compound  case  theory  remark  CTL standard deviation across sites, (+2/+1), relative to E_VBM [eV]
non-crystalline Si–N–O (36.4 at.% Si, 18.2 at.% N and 45.5 at.% O)  silicon-site molybdenum  hybrid DFT (HSE06)  this method failed its lab check in oxides; a learned potential made the glass; HSE06 spreads holes too much in silica; often metastable  0.26